First-principles data

crystal  space group  functional  result
intermetallic Al2Pt  I4/mmm, no. 139  DFT (PBEsol)  volume of the conventional unit cell 89.38 Å³; number of atoms in the cell 6
BiTaO4 (bismuth tantalate)  P-1, no. 2  WC  unit cell volume (24 atoms) 321.6 Å³; volume per atom 13.40 Å³
Bi3SbSeTe5  R3m, no. 160  PET-OMat-S+D3(BJ) (machine-learned potential)  conventional cell volume (hexagonal axes) 975.2 Å³; number of formula units Z 3
intermetallic La2RhPd  Amm2, no. 38  DFT (PBEsol)  conventional cell volume (Z = 2) 188.0 Å³
sodium carbide (NaC6)  P6/mmm, no. 191  r2SCAN meta-GGA  unit-cell volume 72.66 Å³; number of formula units Z 1; volume per atom 10.38 Å³
Cs3SbF6  R3, no. 146  DFT (PBEsol)  conventional cell volume (hexagonal axes) 697.4 Å³; number of formula units Z 3
HfTiO4 (hafnium titanate)  P21212, no. 18  DFT (PBEsol)  volume of the conventional unit cell (12 atoms) 133.2 Å³; volume per atom 11.10 Å³
indium gallium sulfide (InGa3S4)  Pm, no. 6  DFT (PBEsol)  unit cell volume 166.0 Å³; number of formula units Z 1; volume per atom 20.75 Å³
BAl2Sb2As  P3m1, no. 156  SevenNet-l3i5 (machine-learned potential)  unit cell volume 144.2 Å³; number of formula units Z 1
Mg5Co9P7  P-6  DFT (PBEsol)  volume of the conventional unit cell (Z = 1) 255.5 Å³; volume per atom 12.17 Å³
NiHfGe2O7  P1, no. 1  r2SCAN meta-GGA  conventional cell volume 136.9 Å³; number of atoms in the cell 11
intermetallic ScZrSn4  I41md, no. 109  r2SCAN meta-GGA  unit cell volume (Z = 4) 560.4 Å³; volume per atom 23.35 Å³
RbNiF3  Pm-3m  CHGNet 0.3.0 (machine-learned potential)  volume of the unit cell 70.78 Å³; number of atoms in the cell 5
Al4BiSb3  I4mm  HSE06+D3(BJ)  unit cell volume 406.7 Å³; number of atoms in the cell 16
D022-TiGa3  -  r2SCAN meta-GGA  unit cell volume (Z = 2) 123.7 Å³
P2Te3  C2/m, no. 12  PBEsol+D3  unit cell volume 250.4 Å³; number of atoms in the cell 10
Sr2La3In2TaO12  P21/c, no. 14  r2SCAN meta-GGA  cell volume (Z = 2) 583.6 Å³
CdHgTe2  Pmm2  r2SCAN meta-GGA  cell volume V 424.5 Å³; number of formula units Z 3; volume per atom 35.37 Å³
LiBi4Nb3O14  C2/c  DFT (PBEsol)  cell volume V 1182 Å³; number of atoms in the cell 88; volume per atom 13.43 Å³
silver rhodium silicide (AgRhSi2)  P21/m, no. 11  HSEsol  cell volume (Z = 2) 121.3 Å³
sodium gold bromide (Na5AuBr4)  C2/m, no. 12  DFT (PBEsol)  cell volume 521.4 Å³; number of formula units Z 2
NbVC  I-42d  HSE06 hybrid DFT  volume of the unit cell (Z = 8) 298.8 Å³
A15 niobium-germanium  -  PBE0  cell volume V (8 atoms) 134.7 Å³; volume per atom 16.84 Å³
intermetallic V2WMo  Fm-3m, no. 225  DFT (PBEsol)  unit cell volume (16 atoms) 225.3 Å³; volume per atom 14.08 Å³